barium copper niobate (Ba3CuNb2O9) (C2/m) | r²SCAN | distance to the next valence band of its spin: 0.47 eV
MgCo4O8 (R3m) | r2SCAN+U | distance to the next valence band of its spin: 0.00 eV